DFT results

With vdW-DF3-opt1, we obtain for the yttrium titanium silicide YTiSi (space group No. 129) a cell volume V of 120.3 Å³ and a number of atoms in the cell of 6.
With optB88-vdW, we obtain for the magnesium mercury zinc selenide Mg2HgZnSe4 (space group No. 115) a conventional cell volume of 212.5 Å³ and a number of formula units Z of 1.
With LDA, we obtain for BaTiO3 (space group Amm2) a unit cell volume (Z = 2) of 123.9 Å³.
With HSE, we obtain for cuprite (red copper oxide) a unit cell volume (Z = 2) of 78.48 Å³.
With r²SCAN, we obtain for LaSeO3F (space group No. 2) a cell volume of 233.8 Å³, a number of formula units Z of 2 and a volume per atom of 19.48 Å³.
With r2SCAN+rVV10, we obtain for Sr3SbAs (space group No. 14) a unit-cell volume of 702.2 Å³ and a number of formula units Z of 4.
With r²SCAN, we obtain for tetragonal perovskite TiSnO3 a unit cell volume of 66.09 Å³ and a number of formula units Z of 1.
With LDA, we obtain for ordered YZn0.5Hg0.5 (space group No. 225) a volume of the unit cell of 360.5 Å³ and a number of atoms in the cell of 16.
With GGA-PBEsol, we obtain for hexagonal diyttrium dioxide sulfide a conventional cell volume (5 atoms) of 80.07 Å³ and a volume per atom of 16.01 Å³.
With r2SCAN+D3(BJ), we obtain for bismuth(I) iodide (BiI) (space group No. 221) a unit cell volume (2 atoms) of 64.42 Å³.
Calculations on the ruthenium iridium sulfide RuIr3S8 (space group No. 148) with r²SCAN yield a unit cell volume (hexagonal axes) of 553.6 Å³, a number of formula units Z of 3 and a volume per atom of 15.38 Å³.
Calculations on Rb2Zn2OS2 (space group C2/m) with HSE yield a volume of the conventional unit cell (Z = 2) of 314.0 Å³.
With r²SCAN, we obtain for alpha-silver vanadium trioxide a conventional cell volume (Z = 8) of 577.6 Å³.
With r2SCAN+rVV10, we obtain for K2GeBr4Cl2 (space group No. 139) a unit cell volume of 510.7 Å³ and a number of atoms in the cell of 18.
With r2SCAN+U, we obtain for LiGaO2 (space group Cmc21) a volume of the conventional unit cell (16 atoms) of 144.2 Å³.
With HSE, we obtain for the hafnium niobium nitride HfNb3N2 (space group No. 99) a unit cell volume of 81.61 Å³ and a number of formula units Z of 1.
Calculations on niobium hemicarbide (Nb2C) (space group No. 62) with PET-OMAD-S (machine-learned potential) yield a unit cell volume (12 atoms) of 165.3 Å³.
With GGA-PBEsol, we obtain for the lithium titanium oxide Li2Ti3O6 (space group No. 70) a unit-cell volume of 806.1 Å³ and a number of atoms in the cell of 88.
Calculations on MoSeS3Cl (space group No. 2) with r2SCAN+rVV10 yield a unit cell volume (12 atoms) of 267.8 Å³ and a volume per atom of 22.32 Å³.
With GGA-PBEsol, we obtain for BiSc2SbO6 (space group No. 146) a unit-cell volume (hexagonal axes, Z = 3) of 413.1 Å³.
With r²SCAN, we obtain for the Cs-Y-Au compound CsYAu4 (space group No. 191) a unit-cell volume (Z = 1) of 169.1 Å³.
Calculations on Hf3Co4Ge4 (space group Immm) with GGA-PBEsol yield a volume of the unit cell of 313.7 Å³ and a number of formula units Z of 2.
With r²SCAN, we obtain for the Ba-Cu-Al compound BaCu2Al (space group No. 166) a cell volume V (hexagonal axes, 12 atoms) of 275.5 Å³.
With rVV10, we obtain for the manganese cobalt nickel silicide MnCoNiSi (space group No. 216) a cell volume V of 183.9 Å³ and a number of formula units Z of 4.